Computed values

We ran MS-PBEl on the nickel aluminum silicide Ni6AlSi [P4/mmm, No. 123] and found that its unit cell volume is 85.39 Å³, its number of atoms in the cell is 8 and its volume per atom is 10.67 Å³.

We ran r2SCAN on Cd2AlPN4 [Pmn21] and found that its unit cell volume (Z = 2) is 192.9 Å³.

We ran rVV10 on C6H18Si2Se [C2/c, No. 15] and found that its unit cell volume (Z = 4) is 1091 Å³ and its volume per atom is 10.10 Å³.

When Ti4MoCu [P4/mmm] is calculated with r2SCAN, the unit cell volume is 94.32 Å³ and the number of formula units Z is 1.